Simulation summary

Ce2PaS6 (Immm, orthorhombic) / r2SCAN / density of states at the Fermi level with spin-orbit coupling 0.67 per eV per atom
YbCo2Al8 (Pbam, orthorhombic) / r2SCAN / density of states at the Fermi level with spin-orbit coupling 0.36 per eV per atom
HfNbSnC (P-3m1, trigonal) / r2SCAN / density of states at the Fermi level with spin-orbit coupling 0.31 per eV per atom
ordered Ba0.5Sr0.5Hg2 (P6/mmm, hexagonal) / r2SCAN / density of states at the Fermi level with spin-orbit coupling 0.73 per eV per atom
Cs4NaPu3Br12 (Im-3m) / r²SCAN+rVV10 / density of states at the Fermi level with spin-orbit coupling 0.46 per eV per atom
Ba7Bi3N2 (Cmmm, orthorhombic) / r²SCAN+rVV10 / density of states at the Fermi level with spin-orbit coupling 0.33 per eV per atom
Y3Te4 (Pbam, orthorhombic) / r²SCAN+rVV10 / density of states at the Fermi level with spin-orbit coupling 0.26 per eV per atom
Zr7Ta (Fm-3m) / r2SCAN / density of states at the Fermi level with spin-orbit coupling 1.34 per eV per atom / cohesive energy per atom with spin-orbit coupling (SOC) 5.69 eV atom⁻¹
MgIrIn4 (I4/mcm, tetragonal) / r2SCAN / density of states at the Fermi level with spin-orbit coupling 0.40 per eV per atom
Sr2IrIn6 (P-3m1, trigonal) / r2SCAN / density of states at the Fermi level with spin-orbit coupling 0.45 per eV per atom
Hf2TaAl (P4/mmm, tetragonal) / r2SCAN / density of states at the Fermi level with spin-orbit coupling 0.94 per eV per atom / cohesive energy per atom with spin-orbit coupling (SOC) 5.96 eV atom⁻¹
Pd8AlSn2 (Immm) / r2SCAN / density of states at the Fermi level with spin-orbit coupling 0.30 per eV per atom
NaHg2Br (Cmcm, orthorhombic) / r²SCAN+rVV10 / density of states at the Fermi level with spin-orbit coupling 0.10 per eV per atom
CaAlSn2 (I4/mmm, tetragonal) / r2SCAN / density of states at the Fermi level with spin-orbit coupling 0.31 per eV per atom
Ca4AgAuN (Cmcm, orthorhombic) / r2SCAN / density of states at the Fermi level with spin-orbit coupling 0.31 per eV per atom
ZrTaZn4 (F-43m) / r2SCAN / density of states at the Fermi level with spin-orbit coupling 0.51 per eV per atom / cohesive energy per atom with spin-orbit coupling (SOC) 3.39 eV atom⁻¹
Tl2Cu3Br8 (C2/m) / r²SCAN+rVV10 / density of states at the Fermi level with spin-orbit coupling 0.41 per eV per atom
Fe3Pt (R-3m, rhombohedral) / r2SCAN / density of states at the Fermi level with spin-orbit coupling 0.53 per eV per atom / cohesive energy per atom with spin-orbit coupling (SOC) 4.89 eV atom⁻¹
Hf2Ni2Rh4B (I4/mmm, tetragonal) / r2SCAN / density of states at the Fermi level with spin-orbit coupling 0.54 per eV per atom / cohesive energy per atom with spin-orbit coupling (SOC) 6.19 eV atom⁻¹
Sr3Ir4Zn2 (C2/m) / r2SCAN / density of states at the Fermi level with spin-orbit coupling 0.56 per eV per atom
ScHfNi4 (F-43m, cubic) / r2SCAN / density of states at the Fermi level with spin-orbit coupling 0.68 per eV per atom / cohesive energy per atom with spin-orbit coupling (SOC) 5.19 eV atom⁻¹
Mg2Pd3Sb (P-3m1, trigonal) / r2SCAN / density of states at the Fermi level with spin-orbit coupling 0.34 per eV per atom
PaPd6In (P4/mmm, tetragonal) / r2SCAN / density of states at the Fermi level with spin-orbit coupling 0.15 per eV per atom
Ti4C2BiS (P-6m2) / r2SCAN / density of states at the Fermi level with spin-orbit coupling 0.46 per eV per atom
Ta2Se3S (P-1) / r²SCAN+rVV10 / density of states at the Fermi level with spin-orbit coupling 0.51 per eV per atom
RhIrO4 (I4_1md, tetragonal) / r2SCAN / density of states at the Fermi level with spin-orbit coupling 0.53 per eV per atom / cohesive energy per atom with spin-orbit coupling (SOC) 4.83 eV atom⁻¹
CaYPt4Si4 (P4mm, tetragonal) / r2SCAN / density of states at the Fermi level with spin-orbit coupling 0.41 per eV per atom / cohesive energy per atom with spin-orbit coupling (SOC) 5.61 eV atom⁻¹
Hf2CBi (P6_3/mmc, hexagonal) / r2SCAN / density of states at the Fermi level with spin-orbit coupling 0.42 per eV per atom
Ba2Ag3AuSb4 (P-4m2, tetragonal) / r²SCAN+rVV10 / density of states at the Fermi level with spin-orbit coupling 0.34 per eV per atom
Ba2PdCu3Sn4 (P-4m2, tetragonal) / r2SCAN / density of states at the Fermi level with spin-orbit coupling 0.47 per eV per atom
Ag5Au5Sn2 (C2/m, monoclinic) / r2SCAN / density of states at the Fermi level with spin-orbit coupling 0.29 per eV per atom
Nb2Ni2Sn (Cmmm, orthorhombic) / r2SCAN / density of states at the Fermi level with spin-orbit coupling 0.59 per eV per atom